Calculated properties

| Compound | Space group | Method | Remark | Net moment per formula unit [μB] |
|---|---|---|---|---|
| TiV3Mn4 | Pmmm | DFT-PBEsol | - | 0.41 |
| GaS | R-3m | DFT (r2SCAN) | - | 0.00 |
| MgNiMnO4 | Pmma | r²SCAN+U | - | 0.00 |
| Na2MnC2O6 | P21/c | DFT (r2SCAN) | - | 0.00 |
| WMoBi2Cl2 | P-6m2 | HSEsol | another spin order may be lower | 2.00 |
| Zn2Fe(CN)6 | P-31m | r²SCAN+rVV10 | - | 0.00 |
| Na2CdS2 | P3221 | r²SCAN+rVV10 | - | 0.00 |
| LiMn5Ge2 | I-42d | DFT-PBE | - | 2.0 |
| Mg2RhAg | P4/mmm | r²SCAN+rVV10 | - | 0.00 |
| CoRhSb2 | P-3m1 | DFT (r2SCAN) | - | 0.00 |
| Cu3OF5 | Pc | DFT (r2SCAN) | - | 0.00 |
| CdRh2O4 | Fd-3m | DFT (r2SCAN) | - | 0.00 |
| MnRhAs | P-62m | LAK | other calculations of this phase find no net moment | 3.96 |
| Sc3NiAs2 | Pnma | DFT (r2SCAN) | - | 0.00 |
| IrAsS3 | Pnma | r²SCAN+rVV10 | - | 0.00 |
| CsBiHgS3 | Cmcm | HSEsol | - | 0.00 |
| Tl2TeI6 | P21/c | DFT-PBE | - | 0.00 |
| KAg2TaS4 | I-42m | r²SCAN+rVV10 | - | 0.00 |
| CuSO4·5H2O | P-1 | PBE+D3 | - | 1.00 |
| Hg3SnF6 | P-1 | rev-vdW-DF2 | - | 0.00 |
| Th3Pd5 | P-62m | DFT (r2SCAN) | - | 0.00 |
| Na2Ga4Th4N5 | P-3m1 | r²SCAN+rVV10 | - | 0.00 |
| Ca2NiCoN2 | P42/mnm | DFT-PBEsol | the magnetic order is undecided | 0.33 |
| tetragonal CaMnO3 | - | vdW-DF-cx | - | 0.00 |
| BaSr12 | I4/m | DFT (r2SCAN) | - | 2.46 |
| Zn3(PO4)2 | R-3m | DFT-PBEsol | - | 0.00 |
| Co5Ni3Al18 | Cm | DFT (r2SCAN) | - | 0.00 |
| Na2ZnCl4 | Pnma | DFT (r2SCAN) | - | 0.00 |
| Mn2Co5Sb | I41/amd | DFT (r2SCAN) | - | 15.66 |
| SrMnGe | P4/mmm | DFT (r2SCAN) | - | 0.00 |
| ScAlO3 | R-3 | HSE06+D3 | - | 0.00 |
| Fe2OF3 | Imma | r²SCAN+U | - | 1.00 |